* ZrTiSe4 (space group P2/m), -1% uniaxial strain along [010]: DFT (LDA) density of states within about 0.2 eV of the Fermi level 0.256 states/eV per atom, energy relative to the unstrained cell 0.738 meV/atom, uniaxial stress, positive in tension -1.078 GPa